Formula & Symmetry & Theory & MLIP-relaxed volume (no DFT relaxation) [Å³ per atom] & Energy of formation ΔE$_{f}$ from a machine-learned interatomic potential at the geometry optimized with that potential rather than DFT [eV/atom] & Energy relative to competing phases from a machine-learning potential, on a geometry optimized with the potential but not with DFT [meV atom⁻¹] \\
\hline
Cu$_{3}$Sm$_{2}$O$_{6}$ & C2/m, #12 & a learned potential, on a structure that the potential relaxed and DFT didn't & 11.87 & -2.118 & 39 \\